- SrMg$_2$O$_3$ (strontium magnesium oxide) (space group Immm, no. 71): a learned potential, harmonic, on a structure that the potential relaxed and DFT didn't ω$_{upper}$/ω$_{lower}$ of the lowest phonon gap (MLIP, 1 if none) 1, zero-point energy from a machine-learned potential 65.4 meV atom⁻¹, vibrational entropy at 298 K by a learned potential 108.6 J/(mol K)